First-principles data

Q: What does derived from AMSET without the carriers' screening of phonons (r²SCAN's bands fitted to HSE06's, with spin-orbit coupling), and from the phonons' Boltzmann equation (r²SCAN) give for monoclinic BiLa3S6 (space group P21/m) (temperature: 900, bands: hse06, carriers: holes, doping: 19)?
A: The p-type zT_max at 900 K with κ_lat extrapolated from 300 K is 0.407.

Q: What does derived from AMSET without the carriers' screening of phonons (r²SCAN's bands fitted to HSE06's, with spin-orbit coupling), and from the phonons' Boltzmann equation (r²SCAN+rVV10) give for tetragonal AlCuTe4Zn2 (space group I-42m)?
A: The p-type zT_max at 900 K with κ_lat extrapolated from 300 K is 0.468.